At the PBE level, Y3CuAu2 (P-3m1) shows a volume of the conventional unit cell (6 atoms) of 136.5 Å³ and a volume per atom of 22.76 Å³.

At the r2SCAN level, ScGaN2 (Pmc21) shows a volume of the conventional unit cell of 102.2 Å³ and a number of formula units Z of 2.

According to OFR2, MgZn2SeTeS (Cm) has a volume of the conventional unit cell (Z = 4) of 578.9 Å³.

According to r2SCAN, MgTi2MnIr2Ga2 (P-4m2) has a volume of the conventional unit cell (8 atoms) of 117.8 Å³.

According to LDA, delta-TiH2 has a volume of the conventional unit cell of 81.43 Å³ and a number of formula units Z of 4.

According to r2SCAN, SrCd2Si2 (I4/mmm) has a volume of the conventional unit cell (10 atoms) of 225.3 Å³.

At the PET-OMat-S (machine-learned potential) level, Ti3Pd4NiSi8 (Pm) shows a volume of the conventional unit cell (16 atoms) of 234.3 Å³ and a volume per atom of 14.64 Å³.

At the PBEsol level, CdZn4S3Se2 (R3m) shows a volume of the conventional unit cell (hexagonal axes) of 643.1 Å³ and a number of formula units Z of 3.